{"compound": "hexagonal Zn5Ca", "space_group": "P6/mmm, hexagonal", "method": "PET-OMAD-S (machine-learned potential)", "volume of the conventional unit cell [Å³]": 100.2, "number of atoms in the cell": 6}
{"compound": "monoclinic SrSbAs", "space_group": "P2_1/m, monoclinic", "method": "r²SCAN+rVV10", "volume of the conventional unit cell (Z = 2) [Å³]": 171.4}
{"compound": "LiCu2SbSe4", "space_group": "I-42m", "method": "r²SCANh", "volume of the conventional unit cell [Å³]": 374.0, "number of formula units Z": 2}
{"compound": "tetragonal Au18Mn2TaHf3", "space_group": "I4mm, tetragonal", "method": "r2SCAN", "volume of the conventional unit cell [Å³]": 860.8, "number of formula units Z": 2, "volume per atom [Å³]": 17.93}
{"compound": "trigonal MgCdSSe", "space_group": "P3m1, trigonal", "method": "PBEsol", "volume of the conventional unit cell [Å³]": 101.6, "number of atoms in the cell": 4, "volume per atom [Å³]": 25.40}
{"compound": "monoclinic Al3BN4", "space_group": "Cm, monoclinic", "method": "r2SCAN", "volume of the conventional unit cell (16 atoms) [Å³]": 148.5}
{"compound": "tetragonal HfAl2ZnN4", "space_group": "I-42m, tetragonal", "method": "BEEF-vdW", "volume of the conventional unit cell [Å³]": 194.9, "number of atoms in the cell": 16}
{"compound": "LiAlGeO4", "space_group": "Imma", "method": "r2SCAN", "volume of the conventional unit cell [Å³]": 254.0, "number of formula units Z": 4}
{"compound": "Ti2CIn MAX phase", "method": "r2SCAN", "volume of the conventional unit cell [Å³]": 120.1, "number of formula units Z": 2, "volume per atom [Å³]": 15.01}
{"compound": "monoclinic NaSbO2", "space_group": "C2/c, monoclinic", "method": "HSE06", "volume of the conventional unit cell (Z = 4) [Å³]": 262.4}
{"compound": "tetragonal AlScLa2O6", "space_group": "P4/mmm, tetragonal", "method": "r2SCAN", "volume of the conventional unit cell [Å³]": 120.8, "number of formula units Z": 1}
{"compound": "GeGa2Te4", "space_group": "R-3m", "method": "LDA", "volume of the conventional unit cell (hexagonal axes) [Å³]": 543.5, "number of formula units Z": 3}
{"compound": "trigonal GaZnNi4Hf2", "space_group": "P-3m1, trigonal", "method": "r2SCAN", "volume of the conventional unit cell [Å³]": 112.1, "number of formula units Z": 1}
{"compound": "trigonal In3GaAs2Sb2", "space_group": "P3m1, trigonal", "method": "PBEsol", "volume of the conventional unit cell [Å³]": 240.0, "number of formula units Z": 1}
{"compound": "brookite TiO2", "method": "rigid-ion Morse (force field)", "volume of the conventional unit cell [Å³]": 259.5, "number of atoms in the cell": 24}
{"compound": "Cd3S2Se", "space_group": "Imm2", "method": "PET-OMAD-S (machine-learned potential)", "volume of the conventional unit cell (Z = 2) [Å³]": 309.7, "volume per atom [Å³]": 25.81}
{"compound": "orthorhombic Ag2GeSeS2", "space_group": "Cmc2_1, orthorhombic", "method": "HSE06+D3", "volume of the conventional unit cell [Å³]": 543.4, "number of atoms in the cell": 24}
{"compound": "C40 VSi2", "space_group": "P6422", "method": "PBE", "volume of the conventional unit cell (9 atoms) [Å³]": 115.4}
{"compound": "orthorhombic CuCoWNb", "space_group": "Pmm2, orthorhombic", "method": "PBEsol", "volume of the conventional unit cell [Å³]": 53.92, "number of formula units Z": 1, "volume per atom [Å³]": 13.48}
{"compound": "KEuSiS4", "space_group": "P21", "method": "PBEsol", "volume of the conventional unit cell [Å³]": 345.2, "number of formula units Z": 2}
{"compound": "4H-MnBaO3", "method": "HSE06", "volume of the conventional unit cell [Å³]": 251.8, "number of formula units Z": 4}
{"compound": "Na2Cu2TeO6", "space_group": "C2/m", "method": "r²SCAN+U", "volume of the conventional unit cell (Z = 2) [Å³]": 268.8}
{"compound": "trigonal PbNa2Cl6", "space_group": "P312, trigonal", "method": "r²SCAN+rVV10", "volume of the conventional unit cell (Z = 1) [Å³]": 236.7}
{"compound": "rhombohedral Ga3TiO6", "space_group": "R3, rhombohedral", "method": "PBEsol", "volume of the conventional unit cell (hexagonal axes) [Å³]": 300.3, "number of formula units Z": 3, "volume per atom [Å³]": 10.01}
{"compound": "Cd2Hg4Se3S3", "space_group": "P1", "method": "MACE-MPA-0+D3(BJ) (machine-learned potential)", "volume of the conventional unit cell [Å³]": 330.7, "number of formula units Z": 1}
{"compound": "tetragonal Cu4CaAs2", "space_group": "P4_2/mnm, tetragonal", "method": "r2SCAN", "volume of the conventional unit cell [Å³]": 217.2, "number of formula units Z": 2}
{"compound": "tetragonal LaGeSi", "space_group": "I-4m2, tetragonal", "method": "PBE", "volume of the conventional unit cell [Å³]": 276.8, "number of atoms in the cell": 12, "volume per atom [Å³]": 23.06}
{"compound": "C17H17N3O4", "space_group": "P1", "method": "r²SCAN+rVV10", "volume of the conventional unit cell [Å³]": 357.5, "number of formula units Z": 1, "volume per atom [Å³]": 8.720}
{"compound": "orthorhombic OsSeS", "space_group": "Pmn2_1, orthorhombic", "method": "r2SCAN", "volume of the conventional unit cell (Z = 2) [Å³]": 102.2, "volume per atom [Å³]": 17.04}
{"compound": "trigonal Zn8Li10N9", "space_group": "P31m, trigonal", "method": "r2SCAN", "volume of the conventional unit cell (Z = 1) [Å³]": 256.5}
{"compound": "tetragonal CrEuO2", "space_group": "P4/mmm, tetragonal", "method": "r2SCAN", "volume of the conventional unit cell [Å³]": 52.04, "number of atoms in the cell": 4}
{"compound": "monoclinic SnGaY2", "space_group": "P2_1/m, monoclinic", "method": "r²SCAN+rVV10", "volume of the conventional unit cell [Å³]": 203.3, "number of atoms in the cell": 8}